Computed values

Formula & Space group & System & Theory & Result \\
\hline
cubic V-Mn-Fe-Co compound VMnFeCo & F$\bar{4}$3m, no. 216 & $\mathrm{Mg_{Mn}}$, site fraction 1/8 & PBEsol+DMFT & largest lasting moment of a d shell in the paramagnet 2.120 μB; largest instantaneous moment of a d shell 2.798 μB \\
monoclinic Hf-Co compound Hf$_{5}$Co$_{4}$ & C2/m, no. 12 & - & r²SCAN & volume 16.5 Å³/atom \\
tetragonal Hf-Al compound Hf$_{2}$Al & I4/mcm, no. 140 & - & r²SCAN & superconducting gap 0.21 meV; gap spread 56 %; London penetration depth 66 nm; coherence length 220 nm; Sommerfeld coefficient with phonon enhancement 10 mJ/(K² mol of formula units); states of both spins at Fermi level 0.92 per eV per atom \\
tetragonal Ti-Fe-Co compound Ti$_{3}$Fe$_{2}$Co & P4/mmm, no. 123 & - & r2SCAN+SOC & orbital moments (spins along c, Co) 0.039 μB; orbital moments (spins along a, Co) 0.039 μB \\
BiTeBr/MoSi$_{2}$N$_{4}$ heterobilayer & - & - & HSE06 with r2SCAN's spin-orbit shift & calculated lower sheet's gap 2.40 eV; calculated upper sheet's gap 1.41 eV \\
Hf6ZrTiN2 & P4/mmm & - & r2SCAN+D3(BJ) & density of states within about 0.2 eV of the Fermi level 0.813 states/eV per atom \\
orthorhombic titanium tungsten nitride (TiW$_{2}$N$_{4}$) & Pmma, no. 51 & - & r²SCAN & volume 10.4 Å³/atom \\
monoclinic Se$_{4}$TeTi & P2/m, no. 10 & - & r2SCAN+rVV10 & elastic constant (C11) 31.4 GPa; elastic constant (C12) 12.6 GPa; elastic constant (C13) 13.3 GPa; elastic constant (C22) 108 GPa; elastic constant (C23) 26.0 GPa; elastic constant (C33) 121 GPa \\
Y2RhGa3 & Cm & (001) surface, ending in YGa over Ga and, on the other side, ending in YRh over Ga & r²SCAN & mean surface energy 1.18 J/m²; mean tensile surface stress averaged over directions -0.2 N/m \\
monoclinic La-Ni-Ga compound La$_{2}$Ni$_{2}$Ga & C2/c, no. 15 & - & r²SCAN & bulk modulus 77 GPa \\
tetragonal Rb$_{4}$STe & P4/mmm, no. 123 & - & r2SCAN+rVV10 & energy above hull 22 meV/atom; cohesive energy 2.67 eV/atom; density 3.15 g/cm³; formation energy with spin-orbit coupling -1.188 eV/atom \\
monoclinic O$_{14}$P$_{4}$Rb$_{2}$Zn$_{3}$ & P2$_{1}$, no. 4 & - & r²SCAN & r2SCAN gap without the coupling 4.94 eV \\